First-principles data

Mg6ScCa in P4/mmm, #123 by r2SCAN meta-GGA (remark: metallic, and in good metals electrons carry most of the heat) → bulk over shear modulus 1.92, longitudinal sound speed 5.71 km/s, transverse sound speed 3.17 km/s, mean sound speed 3.53 km/s, Debye temperature 360 K, minimum lattice thermal conductivity 0.79 W/(m K)